orthorhombic Ni3Sc2Ge4 (space group No. 64) by DFT (r2SCAN) => mean Bader charge (Sc) 1.54 e, mean Bader charge (Ni) -0.40 e, mean Bader charge (Ge) -0.47 e
triclinic Al2Fe3Si3 (space group No. 2) by r2SCAN + spin-orbit coupling (remark: The undoped crystal's own electrons and holes change the coefficient by 10 μV/K or more up to 10¹⁹ per cm³ at 600 K and up to 10²⁰ at 900 K, and the second set's often at heavier doping and lower temperature too. Those values hang on the gap, and on giving electrons and holes the same relaxation time. HSE06 gives these bands a gap of 1.00 eV) => undoped Seebeck coefficient (third, 600 K) 82 μV/K, undoped Seebeck coefficient (third, 900 K) 48 μV/K
orthorhombic Sr2OIBr (space group No. 46), ε_biax = -1.5% in the (100) plane by MACE-MPA-0 (machine-learned potential) => volume 30.5 Å³/atom
orthorhombic PtRhRu2 (space group No. 51) by DFT (r2SCAN) => states at Fermi level with spin-orbit coupling 1.05 per eV per atom, cohesive energy with spin-orbit coupling 5.67 eV/atom
tetragonal SnSrSe2F (space group No. 129) by DFT (r2SCAN) => wavelength (dip in reflectance) 600 nm, reflectance (dip in reflectance) 14 %
ScCuSi (space group Pnma), (100) surface by DFT (r2SCAN) => work function 2.23 eV
CoAl2Br8 (space group C2/m) by r2SCAN+U+rVV10 => mean Bader basin volume (Co) 11.7 Å³, mean Bader basin volume (Al) 5.3 Å³, mean Bader basin volume (Br) 38.0 Å³
trigonal In3KO2F6 (space group No. 164) by DFT (r2SCAN) => nearest neighbours (In–O) 2.08 Å, nearest neighbours (In–F) 2.16 Å, nearest neighbours (K–F) 2.65 Å
ZrTaSnS6 (space group P3m1), at 2 GPa by rVV10 => lowest optical phonon at the zone centre (negative if imaginary) 29.86 cm⁻¹
rhombohedral InAg3F6 (space group No. 167) by DFT (r2SCAN) => field gradient Vzz (Ag) 5.95 ×10²¹ V/m², field gradient's asymmetry (Ag) 0.30, field gradient Vzz (In) -3.05 ×10²¹ V/m², field gradient's asymmetry (In) 0.00, quadrupole coupling size (In) 56.9 MHz, highest NQR line (In) 9.49 MHz
orthorhombic Ba4B2N4O (space group No. 64), Ge at the B position, site fraction 1/8 by DD-RSH-CAM => calculated widest gap near the Fermi level 2.880 eV, calculated gap between filled and empty levels 2.880 eV, net spin moment of the cell 1 μB, largest spin moment on one atom 0.261 μB
Nb8W (space group I4/mmm), (110) surface, 13.8 Å film by r2SCAN+SOC => density of states within about 0.2 eV of the Fermi level 1.221 states/eV per atom